{"formula": "diplatinum silicide (Pt2Si)", "sg": "No. 189", "case": "+3.38% shear strain between [0001] and [1-100]", "xc": "MACE-MPA-0 (machine-learned potential)", "energy relative to the unstrained cell [meV/atom]": 3.159, "shear stress [GPa]": 1.997}
{"formula": "SrGa2", "sg": "P6/mmm", "case": "+3% uniaxial strain along [1-100]", "xc": "r²SCAN", "remark": "doubtful", "energy relative to the unstrained cell [meV/atom]": 8.083}
{"formula": "cadmium telluride (CdTe)", "case": "+1% biaxial strain in the (110) plane", "xc": "LDA", "energy relative to the unstrained cell [meV/atom]": 1.486, "mean in-plane stress, positive in tension [GPa]": 0.708}
{"formula": "ceria (CeO2)", "case": "-2.4% biaxial strain in the (001) plane, other dimensions held", "xc": "r²SCAN", "energy relative to the unstrained cell [meV/atom]": 25.59, "mean in-plane stress, positive in tension [GPa]": -12.55}
{"formula": "monoclinic indium germanate", "case": "+0.5% biaxial strain in the (001) plane", "xc": "r²SCAN", "energy relative to the unstrained cell [meV/atom]": 0.390, "mean in-plane stress, positive in tension [GPa]": 0.969}
{"formula": "PtNiCuAl3", "sg": "P3m1", "case": "+2.4% uniaxial strain along [1-100]", "xc": "vdW-DF-C09", "remark": "doubtful", "energy relative to the unstrained cell [meV/atom]": 2.943}
{"formula": "L21 TaCo2Al", "case": "-2% biaxial strain in the (110) plane", "xc": "MACE-MPA-0 (machine-learned potential)", "energy relative to the unstrained cell [meV/atom]": 13.40, "mean in-plane stress, positive in tension [GPa]": -8.674}
{"formula": "rocksalt zinc oxide", "case": "-0.75% uniaxial strain along [001]", "xc": "PBEsol", "energy relative to the unstrained cell [meV/atom]": 0.276, "uniaxial stress, positive in tension [GPa]": -1.120}
{"formula": "magnesium cyanamide (MgCN2)", "sg": "No. 166", "case": "+2.25% biaxial strain in the (0001) plane", "xc": "LDA", "energy relative to the unstrained cell [meV/atom]": 5.138, "mean in-plane stress, positive in tension [GPa]": 3.922}
{"formula": "cubic strontium titanate", "sg": "No. 221", "case": "-1.2% biaxial strain in the (111) plane", "xc": "PBEsol", "energy relative to the unstrained cell [meV/atom]": 4.096, "mean in-plane stress, positive in tension [GPa]": -4.687}
{"formula": "beta-aluminum titanate", "case": "-1.2% biaxial strain in the (001) plane", "xc": "rigid-ion Morse (force field)", "remark": "doubtful: it relaxed to a cell whose proportions differ from the given one's by over 8%", "energy relative to the unstrained cell [meV/atom]": 3.785, "mean in-plane stress, positive in tension [GPa]": -5.015}
{"formula": "T-yttrium niobate", "case": "+0.75% uniaxial strain along [001]", "xc": "r²SCAN", "energy relative to the unstrained cell [meV/atom]": 0.408, "uniaxial stress, positive in tension [GPa]": 1.409}
{"formula": "GaAlB2Sb4", "sg": "Pmm2", "case": "+1% biaxial strain in the (001) plane", "xc": "optPBE-vdW", "energy relative to the unstrained cell [meV/atom]": 1.698, "mean in-plane stress, positive in tension [GPa]": 1.108}
{"formula": "Sn2Si2CGe3", "sg": "No. 38", "case": "-4.5% uniaxial strain along [001]", "xc": "HSE06", "energy relative to the unstrained cell [meV/atom]": 12.91, "uniaxial stress, positive in tension [GPa]": -3.946}
{"formula": "YAlF6", "sg": "No. 225", "case": "-3% biaxial strain in the (001) plane", "xc": "revTPSS", "energy relative to the unstrained cell [meV/atom]": 28.43, "mean in-plane stress, positive in tension [GPa]": -9.312}
{"formula": "Rb2SeCl4IBr", "sg": "No. 107", "case": "-1.2% biaxial strain in the (110) plane", "xc": "PET-OMat-S (machine-learned potential)", "energy relative to the unstrained cell [meV/atom]": 0.519, "mean in-plane stress, positive in tension [GPa]": -0.208}